| compound | space group | system | method | remark | result |
|---|---|---|---|---|---|
| InAlZnTi3 | I4/mmm, tetragonal | - | PBEsol | - | density of states N(E) averaged over approximately EF ± 0.4 eV 0.915 states/eV per atom; Hill-averaged shear modulus GH 59.42 GPa; E_VRH 152.5 GPa; highest Γ-point phonon frequency of the simulation cell 294.1 cm^-1; mixing energy relative to Ti3ZnAl2 and Ti3ZnIn2 in the P4/mmm structure 9.761 meV per atom; νH 0.283 |
| ordered WGe0.8Si1.2 | I4mm, tetragonal | point defect Mo_W (next to 4 Ge and 6 Si), Mo doping level: 20% | MVS | - | density of states N(E) averaged over approximately EF ± 0.4 eV 0.128 states/eV per atom |
| ZrCrNi4Te6 | Pm | on the lattice of ZrTiNi4Te6 | r2SCAN+rVV10 | doubtful | density of states N(E) averaged over approximately EF ± 0.4 eV 0.694 states/eV per atom; spin polarization near EF 22.50 %; maximum spin magnetic moment on a single atom 3.198 Bohr magnetons |
| ordered PtS0.75Se1.25 | P3m1, trigonal | under biaxial strain of +3% in the (0001) plane | HSE06+D3(BJ) | - | density of states N(E) averaged over approximately EF ± 0.4 eV 0.173 states/eV per atom; strain energy 24.00 meV per atom; mean in-plane stress σ∥ (positive = tensile) 6.966 GPa |